C16H12Se2 in P21; r²SCAN+D3(BJ)-ATM; unit cell volume (60 atoms): 654.8 Å³
BaIrIn2 in R3m; PET-MAD-S 1.6 (machine-learned potential); unit cell volume (hexagonal axes, 12 atoms): 340.3 Å³; volume per atom: 28.36 Å³
Na2ZnGeO4 in No. 7; r2SCAN; unit cell volume: 211.7 Å³; number of atoms in the cell: 16
SrMg2PbGe in No. 107; r2SCAN; unit cell volume (Z = 6): 790.5 Å³
Si2Ge3 in No. 166; LDA; unit cell volume (hexagonal axes): 642.3 Å³; number of formula units Z: 6
CoMn2Ti2S8 in No. 12; r2SCAN; unit cell volume: 457.1 Å³; number of formula units Z: 2; volume per atom: 17.58 Å³
BAl2PSb2 in Imm2; r2SCAN; unit cell volume (12 atoms): 268.6 Å³
Zr2Zn3 in No. 63; MACE-MPA-0 (machine-learned potential); unit cell volume (Z = 4): 358.4 Å³
B3 aluminum phosphide; SevenNet-0 (machine-learned potential); unit cell volume: 166.7 Å³; number of formula units Z: 4
LaCuO3 in No. 12; r²SCAN+U; unit cell volume (10 atoms): 141.9 Å³
Mg2SeTe in No. 160; LDA; unit cell volume (hexagonal axes): 342.9 Å³; number of formula units Z: 3; volume per atom: 28.58 Å³
Pt3Al7 in No. 229; PET-MAD-S 1.6 (machine-learned potential); unit cell volume (Z = 4): 677.8 Å³
MgTlInSnS4 in No. 23; r2SCAN; unit cell volume: 406.6 Å³; number of atoms in the cell: 16
ordered Si0.5Sn0.5 in No. 91; LDA; unit cell volume (8 atoms): 207.8 Å³
NbNi2Si2 in No. 127; PBEsol; unit cell volume (Z = 2): 122.5 Å³
Nb3Ru5Co4 in Pmmm; PBEsol; unit cell volume (12 atoms): 157.4 Å³; volume per atom: 13.12 Å³
NaAlO2 in P63/mmc; PBEsol+D3; unit cell volume (Z = 2): 88.41 Å³
NbWS3Se in No. 156; rev-vdW-DF2; unit cell volume (6 atoms): 115.2 Å³
ordered Zr0.25Ti0.75O2 in No. 21; MACE-MPA-0 (machine-learned potential); unit cell volume (24 atoms): 302.4 Å³; volume per atom: 12.60 Å³
rock-salt indium nitride in No. 225; PBE+D3; unit cell volume: 102.4 Å³; number of atoms in the cell: 8
Cs4NaGdO4 in P21212; r2SCAN; unit cell volume: 504.6 Å³; number of atoms in the cell: 20
PtCu2 in Fm-3m; LDA; unit cell volume: 180.7 Å³; number of formula units Z: 4
Zn5HgS6 in No. 1; Stillinger-Weber (force field) (remark: doubtful: it relaxed to a cell whose proportions differ from the given one's by over 8%); unit cell volume (12 atoms): 235.6 Å³
Sc4Sb2O in No. 139; r2SCAN; unit cell volume: 280.3 Å³; number of atoms in the cell: 14
C20H24N2O6 in No. 2; r²SCAN+rVV10; unit cell volume: 454.0 Å³; number of formula units Z: 1; volume per atom: 8.730 Å³
ordered CuAl1.5Ga0.5O4 in No. 166; r2SCAN (remark: doubtful: the cell's symmetry or starting geometry may have kept it from a lower structure); unit cell volume (hexagonal axes, 42 atoms): 403.6 Å³; volume per atom: 9.610 Å³
ordered Ba0.5Sr0.375Ca0.125Te in No. 166; PET-MAD-S 1.6 (machine-learned potential); unit cell volume (hexagonal axes): 1911 Å³; number of atoms in the cell: 48
LaYCu2Hf4N8 in Amm2; PET-OMAD-S (machine-learned potential); unit cell volume: 386.4 Å³; number of formula units Z: 2
CsHSe in No. 160; r²SCAN+rVV10; unit cell volume (hexagonal axes): 288.4 Å³; number of atoms in the cell: 9; volume per atom: 32.05 Å³
TiIrSi in No. 62; PBEsol; unit cell volume: 171.3 Å³; number of atoms in the cell: 12
Ti2MoRh in Fm-3m; PBEsol; unit cell volume: 234.4 Å³; number of atoms in the cell: 16; volume per atom: 14.65 Å³
NiZnGa in No. 38; PBEsol; unit cell volume (12 atoms): 175.2 Å³